Simulation summary

Rb2U2SnTe6 [C2/m]
functional: r²SCAN+rVV10 shifted to the HSE06 gap
n (E ∥ a, λ = 589 nm): 0.63
refractive index for 589 nm light polarised parallel to the b-axis: 2.20
refractive index n for 589 nm light polarised normal to (001): 2.50

Ga3NiTi2 [Pmm2, no. 25]
functional: r2SCAN
average interband contribution to Im(ε) in the 800–2500 nm range: 41

AgSb3S6 [P2_1/m, no. 11], antimony-121 Mössbauer spectra
functional: r2SCAN
⟨δ⟩ relative to InSb: -4.22 mm/s

Zn3Pt12Mo [P4/mmm, no. 123]
functional: r2SCAN
EFG asymmetry (Mo): 0.00

SrSiF6 [R-3m]
functional: r2SCAN
V/N: 11.6 A^3/atom

SnGaRu2Sc4 [R-3m, no. 166]
functional: r2SCAN
volume-specific absorption cross-section σ_abs/V of a small sphere in H₂O (400–700 nm): 13 μm²/μm³
volume-specific absorption cross-section σ_abs/V of a small sphere in H₂O (700–1350 nm): 7.4 μm²/μm³

niobium(V) oxytriiodide [C2, no. 5]
functional: r²SCAN+rVV10
electron effective mass in a direction tilted 8 degrees from the perpendicular to the ab plane: 2.3 m_e
electron effective mass along b: 7.3 m_e
electron m* at 8° relative to the a axis: 16 m_e

La6As3PSe2 [C2/m, no. 12]
functional: r²SCAN+rVV10
stiffness coefficient c11: 167 GPa
stiffness coefficient c12: 26.2 GPa
stiffness coefficient c13: 30.6 GPa
stiffness coefficient c22: 131 GPa
stiffness coefficient c23: 68.1 GPa
stiffness coefficient c33: 124 GPa

CmBr2 [P63/mmc]
functional: r²SCAN+rVV10 shifted to the HSE06 gap
refractive index at 589 nm (E ⊥ c): 2.65
real part of the refractive index for E ∥ c at 589 nm: 2.15

SrGa4O7 (110) [C2/c]/Si (100) [Fd-3m]
functional: r²SCAN+rVV10
shortest film–substrate distance: 1.70 Å
interfacial dipole energy: -1.45 eV

Tl4LiRb3Br8 [C2/m, no. 12]
functional: r²SCAN+rVV10
electric field gradient V_zz at Li: 0.055 ×10²¹ V/m²
EFG asymmetry (Li): 0.20
absolute value of eQV_zz/h at the lithium nucleus: 0.053 MHz
highest ν_NQR(Li): 0.027 MHz

Mn2Au (001) [I4/mmm]/MgAl2Se4 (0001) [R-3m]
functional: r²SCAN+rVV10
shortest film–substrate distance: 2.49 Å
interfacial dipole energy: 0.760 eV